First-principles data

Within r²SCAN with HSE06 band edges, antisite Tl on the Hg sublattice in TlHgGaF6 (space group P312) is found to have a (+1/-1) defect level above the top of the valence band of 1.77 eV and a (+1/-1) defect level below the bottom of the conduction band of 2.13 eV.

Within HSE06, Mg on Al's site in Al2SbAs (space group I-42d) is found to have a (0/-1) defect level above the top of the valence band of 0.04 eV and a (0/-1) defect level below the bottom of the conduction band of 1.79 eV.

Within HSE06, a Zn vacancy in HgZnSe2 (space group Pna21) is found to have a (+2/0) defect level above the top of the valence band of 0.29 eV, a (+2/0) defect level below the bottom of the conduction band of 0.78 eV, a (0/-2) defect level above the top of the valence band of 0.62 eV and a (0/-2) defect level below the bottom of the conduction band of 0.45 eV.

Interstitial H complexed with a P atom occupying a Si lattice site in beta-Si3N4 was studied in r2SCAN, where its (+2/0) defect level above the top of the valence band equals 1.64 eV and its (0/-2) defect level above the top of the valence band equals 3.65 eV.

Within HSE06, a Li atom occupying a Zn lattice site in ZnGa4As4S (space group R3m) is found to have a (0/-1) defect level above the top of the valence band of 0.04 eV and a (0/-1) defect level below the bottom of the conduction band of 1.39 eV.

An Al atom occupying a Hf lattice site in o-HfO2 (space group Pca21) was studied in r²SCAN with HSE06 band edges (remark: further charges may be stable), where its (+1/-1) defect level above the top of the valence band equals 1.10 eV and its (+1/-1) defect level below the bottom of the conduction band equals 4.98 eV.

Within HSE06, a Mo atom occupying an As lattice site in NbO(AsO4) (space group P4/n) (remark: further charges may be stable) is found to have a (+1/0) defect level above the top of the valence band of 3.84 eV and a (+1/0) defect level below the bottom of the conduction band of 0.99 eV.

Within HSE06, a Sm atom occupying an Y lattice site in Y2ScInS6 (space group R3) (site 3a: 0 0 0.5) (remark: 4f levels left out) is found to have a (+2/0) defect level above the top of the valence band of 0.42 eV and a (+2/0) defect level below the bottom of the conduction band of 2.23 eV.

A C vacancy in C3H4BN2Cl3 (space group P-1) (2i site at (0.3, 0.74, 0.8)) was studied in HSE06, where its (0/-1) defect level above the top of the valence band equals 3.65 eV, its (0/-1) defect level below the bottom of the conduction band equals 2.04 eV, its (-1/-2) defect level above the top of the valence band equals 5.47 eV and its (-1/-2) defect level below the bottom of the conduction band equals 0.22 eV.

A Cr atom occupying a Sc lattice site in Ba2ScO3F (space group I4mm) was studied in r²SCAN with HSE06 band edges, where its (0/-1) defect level above the top of the valence band equals 4.42 eV and its (0/-1) defect level below the bottom of the conduction band equals 0.62 eV.

Within DD-RSH-CAM, a S vacancy in Sr2ScGaS5 (space group Cmc21) (site 4a: 0 0.29 0.02) (remark: further charges may be stable) is found to have a (+2/+1) defect level above the top of the valence band of 2.46 eV, a (+2/+1) defect level below the bottom of the conduction band of 1.11 eV, a (+1/0) defect level above the top of the valence band of 3.19 eV and a (+1/0) defect level below the bottom of the conduction band of 0.38 eV.

An Y vacancy in trigonal Y2O2S was studied in r²SCAN with HSE06 band edges (remark: further charges may be stable), where its (+3/+1) defect level above the top of the valence band equals 1.09 eV, its (+3/+1) defect level below the bottom of the conduction band equals 3.04 eV, its (+1/-3) defect level above the top of the valence band equals 1.27 eV and its (+1/-3) defect level below the bottom of the conduction band equals 2.87 eV.